Computed values

phonons at Γ and the response to a field (r2SCAN) gives In6TeO12 (R-3) (temperature: 900, bands: hse06, carriers: electrons, doping: 19) a static permittivity, as AMSET was given it of 14.7 and a polar phonon's effective energy of 56 meV.
r2SCAN+rVV10 predicts that C11H9BrN4S (Pc) has a mean Bader basin volume (C) of 9.6 Å³, a mean Bader basin volume (H) of 6.1 Å³, a mean Bader basin volume (N) of 13.7 Å³, a mean Bader basin volume (S) of 25.6 Å³ and a mean Bader basin volume (Br) of 35.7 Å³.